First-principles data

formula & symmetry & theory & result \\
\hline
Cs2TeO3 & P321, #150 & r2SCAN+rVV10 and r2SCAN & 11 component of the elastic stiffness tensor in Voigt notation 39.9 GPa; 12 component of the elastic stiffness tensor in Voigt notation 22.0 GPa; 13 component of the elastic stiffness tensor in Voigt notation 13.9 GPa; 33 component of the elastic stiffness tensor in Voigt notation 37.3 GPa; 44 component of the elastic stiffness tensor in Voigt notation 6.3 GPa; 14 component of the elastic stiffness tensor in Voigt notation -2.4 GPa \\
Sn2TaNbS4 & P-6m2, #187 & DFT (r2SCAN) & 11 component of the elastic stiffness tensor in Voigt notation 161 GPa; 12 component of the elastic stiffness tensor in Voigt notation 52.6 GPa; 13 component of the elastic stiffness tensor in Voigt notation 21.1 GPa; 33 component of the elastic stiffness tensor in Voigt notation 190 GPa; 44 component of the elastic stiffness tensor in Voigt notation 11.7 GPa \\
NaOH & Pbcm & DFT (r2SCAN) & 44 component of the elastic stiffness tensor in Voigt notation 29.3 GPa; 55 component of the elastic stiffness tensor in Voigt notation 29.3 GPa; 66 component of the elastic stiffness tensor in Voigt notation 36.2 GPa \\
C5H4NO3PSn & P21/c, #14 & r2SCAN+rVV10 & 46 component of the elastic stiffness tensor in Voigt notation -6.9 GPa \\
Ba4SnP & P4/mmm, #123 & DFT (r2SCAN) & 11 component of the elastic stiffness tensor in Voigt notation 40.5 GPa; 12 component of the elastic stiffness tensor in Voigt notation 23.7 GPa; 13 component of the elastic stiffness tensor in Voigt notation 11.4 GPa; 33 component of the elastic stiffness tensor in Voigt notation 55.3 GPa; 44 component of the elastic stiffness tensor in Voigt notation 6.7 GPa; 66 component of the elastic stiffness tensor in Voigt notation 20.6 GPa \\
Ag5AsSe4 & P1, #1 & r2SCAN+rVV10 & 44 component of the elastic stiffness tensor in Voigt notation 12.3 GPa; 55 component of the elastic stiffness tensor in Voigt notation 11.5 GPa; 66 component of the elastic stiffness tensor in Voigt notation 11.5 GPa; 14 component of the elastic stiffness tensor in Voigt notation 0.0 GPa; 15 component of the elastic stiffness tensor in Voigt notation -6.5 GPa; 16 component of the elastic stiffness tensor in Voigt notation -0.8 GPa \\
LaNiPt2Al4 & R-3m & DFT (r2SCAN) & 11 component of the elastic stiffness tensor in Voigt notation 226 GPa; 12 component of the elastic stiffness tensor in Voigt notation 97.2 GPa; 13 component of the elastic stiffness tensor in Voigt notation 62.3 GPa; 33 component of the elastic stiffness tensor in Voigt notation 145 GPa; 44 component of the elastic stiffness tensor in Voigt notation 40.2 GPa; 14 component of the elastic stiffness tensor in Voigt notation -34.6 GPa \\
C7H8ClN3O4 & Cc, #9 & r2SCAN+rVV10 & 44 component of the elastic stiffness tensor in Voigt notation 8.8 GPa; 55 component of the elastic stiffness tensor in Voigt notation 10.1 GPa; 66 component of the elastic stiffness tensor in Voigt notation 12.0 GPa; 15 component of the elastic stiffness tensor in Voigt notation 5.1 GPa; 25 component of the elastic stiffness tensor in Voigt notation -0.4 GPa; 35 component of the elastic stiffness tensor in Voigt notation 7.2 GPa \\